LaGaAl (P-6m2) | r²SCAN | ħω_p (intraband, unscreened): 3.77 eV | smallest principal value of unscreened ħω_p: 3.33 eV | lowest-energy plasmon: 12.78 eV | solar absorptivity of the opaque material: 51 % | VLT (10 nm film): 28 % | width of the energy range where the principal components of Re ε differ in sign: 0.00 eV